Simulation summary

crystal, symmetry, functional, result
Li₂HgBi, F4̄3m, r2SCAN+rVV10, unit-cell volume 359.0 Å³; number of formula units Z 4; volume per atom 22.44 Å³
Ru2Rh4In5Ga, I4mm, r2SCAN+rVV10, unit cell volume 378.5 Å³; number of formula units Z 2